First-principles data

## CuAlSeS [#9]
DFT (r2SCAN) results
specific heat (300 K): 0.447 kJ/(kg K)

## Ga2BP3 [#119]
DFT (PBEsol) results
electron effective mass m*: 0.33 m₀

## C6H4LiNO3 [C2/c]
r²SCAN+rVV10 results
EFG Vzz (Li): -0.078 ×10²¹ V/m²
quadrupole asymmetry parameter for lithium: 0.37
Li NQCC (absolute value): 0.075 MHz
highest pure quadrupole resonance frequency of lithium: 0.039 MHz
EFG Vzz (N): 3.43 ×10²¹ V/m²
quadrupole asymmetry parameter for nitrogen: 0.14

## CaAg2V4O12 [P4/nbm], electrons
r²SCAN + spin-orbit coupling results
remark: The electrons are so heavy that they may hop rather than move in bands, which the calculation assumes
thermoelectric power at 600 K and a carrier density of 1e+18 cm⁻³: -774 μV K⁻¹
thermoelectric power at 600 K and a carrier density of 1e+19 cm⁻³: -576 μV K⁻¹
thermoelectric power at 600 K and a carrier density of 1e+20 cm⁻³: -377 μV K⁻¹
thermoelectric power at 600 K and a carrier density of 1e+21 cm⁻³: -178 μV K⁻¹

## BaCaSn2O6 [#26]
DFT (r2SCAN) results
electron density-of-states effective mass: 0.37 m₀
effective conduction band density of states (300 K): 5.6e+18 per cm³
energy distance from the lowest conduction band to the next: 2.72 eV
hole effective mass: 2.7 m₀
density-of-states mass md* for holes: 4.7 m₀
Nv at room temperature: 2.6e+20 per cm³

## CaSbO3 [#12]
hybrid DFT (HSE06) results
calculated band gap: 2.2 eV

## CaNi4Ag [#216]
DFT (r2SCAN) results
orbital-resolved DOS at EF for Ca 3d (eV⁻¹ per Ca atom): 0.27
orbital-resolved DOS at EF for Ni 3d (eV⁻¹ per Ni atom): 0.85
orbital-resolved DOS at EF for Ag 4d (eV⁻¹ per Ag atom): 0.038

## Tl3Bi2PuS6 [#12]
r²SCAN+rVV10 results
electron density-of-states effective mass: 0.42 m₀
effective conduction band density of states (300 K): 6.8e+18 per cm³
energy distance to the next-lowest conduction band with the same spin orientation: 0.31 eV
density-of-states mass md* for holes: 19 m₀
Nv at room temperature: 2.1e+21 per cm³
energy separation to the next valence band of the same spin: 0.16 eV

## Ba2GdInSe5 [Cmc21]
r²SCAN+rVV10 results
In NQCC (absolute value): 184 MHz
highest pure quadrupole resonance frequency of indium: 28.7 MHz

## Au2RuO6 [#12]
DFT (r2SCAN) results
ρ_calc: 7.51 g cm⁻³
energy relative to competing phases: 223 meV atom⁻¹
E_coh: 3.61 eV/atom

## (110)-oriented La4MgCo surface [#216], terminated by La6Mg2Co2 over Mg
DFT (r2SCAN) results
electron work function: 2.8 eV

## LaGaF6 [Fm-3m], electrons
HSE06 + spin-orbit coupling results
thermoelectric power at 600 K and a carrier density of 1e+18 cm⁻³: -530 μV K⁻¹
thermoelectric power at 600 K and a carrier density of 1e+19 cm⁻³: -334 μV K⁻¹
thermoelectric power at 600 K and a carrier density of 1e+20 cm⁻³: -151 μV K⁻¹

## Tl4Ba3O9 [#146]
hybrid DFT (HSE06) results
calculated band gap: 0.9 eV

## (10-10)-oriented CsNiBr3 surface [#194], terminated by Cs over Br, from the bulk band edges
r²SCAN+U+rVV10 results
CBM depth below vacuum: 3.0 eV

## HP2-SiS2 [P21/c]
DFT (r2SCAN) results
stiffness coefficient c44: 24.4 GPa
stiffness coefficient c55: 19.7 GPa
stiffness coefficient c66: 24.3 GPa
stiffness coefficient c15: -3.9 GPa
stiffness coefficient c25: -1.5 GPa
stiffness coefficient c35: -6.4 GPa

## La3PN5 [#140]
DFT (r2SCAN) results
average partial charge on lanthanum by Bader partitioning: 1.94 e
average partial charge on phosphorus by Bader partitioning: 3.50 e
average partial charge on nitrogen by Bader partitioning: -1.86 e

## TmCoGa3 [#62]
DFT (r2SCAN) results
mean atomic volume: 17 Å3/atom

## SrLaI4 [#15], electron carriers
r²SCAN + spin-orbit coupling results
remark: The undoped crystal's own electrons and holes change the coefficient by 10 μV/K or more up to 10²⁰ per cm³ at 300 K, up to 10²⁰ at 600 K and up to 10²¹ at 900 K, and the second set's often at heavier doping and lower temperature too. Those values, of which some even have their sign reversed, hang on the overlap, and on giving electrons and holes the same relaxation time. r2SCAN can close a real gap
thermoelectric power at 600 K and a carrier density of 1e+18 cm⁻³: 13 μV K⁻¹
thermoelectric power at 600 K and a carrier density of 1e+19 cm⁻³: 12 μV K⁻¹
thermoelectric power at 600 K and a carrier density of 1e+20 cm⁻³: 4 μV K⁻¹
thermoelectric power at 600 K and a carrier density of 1e+21 cm⁻³: 39 μV K⁻¹

## BaMg2Pb2 [#129], electron carriers
HSE06 + spin-orbit coupling results
peak thermoelectric power factor per relaxation time at 900 K: 46 ×10¹⁰ W/(m K² s)

## ordered ZnS0.5Se0.5 [#156]
DFT (r2SCAN) results
unit cell dimension a: 3.900 Å
c-axis lattice parameter: 6.411 Å
ρ_calc: 4.753 g cm⁻³
average distance from each atom to its closest neighbor: 2.364 Å
distance from sulfur to the closest atom in its first coordination shell: 2.333 Å
d_max from S to its first coordination shell: 2.367 Å

## ZnGaAlSe4 [I-4], holes
r²SCAN + spin-orbit coupling results
thermoelectric power at 600 K and a carrier density of 1e+18 cm⁻³: 684 μV K⁻¹
thermoelectric power at 600 K and a carrier density of 1e+19 cm⁻³: 487 μV K⁻¹
thermoelectric power at 600 K and a carrier density of 1e+20 cm⁻³: 296 μV K⁻¹
thermoelectric power at 600 K and a carrier density of 1e+21 cm⁻³: 136 μV K⁻¹

## In4N2PAs [#6], under +6.75% shear between [010] and [001]
DFT (r2SCAN) results
average distance from each atom to its closest neighbor: 2.273 Å
distance from indium to the closest atom in its first coordination shell: 2.165 Å
d_max from In to its first coordination shell: 2.575 Å

## YNi3ZnAl [#10]
DFT (r2SCAN) results
EFG Vzz (Al): 2.87 ×10²¹ V/m²
quadrupole asymmetry parameter for aluminum: 0.13
Al NQCC (absolute value): 10.2 MHz
highest pure quadrupole resonance frequency of aluminum: 3.04 MHz

## La2Rh5As2 [#123]
DFT (r2SCAN) results
absorption cross section per particle volume (C_abs/V) for a small sphere immersed in water, 400 to 700 nm: 19 μm²/μm³
absorption cross section per particle volume (C_abs/V) for a small sphere immersed in water, 700 to 1350 nm: 4.3 μm²/μm³